Simulation summary

Crystal  Space group  Case  Functional  Cubic-to-harmonic force ratio in percent at classical thermal displacements  % of heat-carrying phonon scattering from 4ph processes  Coherences' conductivity κ$_{C}$ as a percentage of total lattice thermal conductivity
La$_{3}$NS$_{3}$  Pnma  T = 600 K  r²SCAN  22  11  21
RbAgThSe3  Cmcm  at 300 K  r²SCAN+rVV10  23  16  6
ilmenite-type LiAsO3  R-3  at 300 K  r²SCAN  11  6  2
lithium tellurate  P4$_{1}$22  T = 300 K  r²SCAN  15  6  11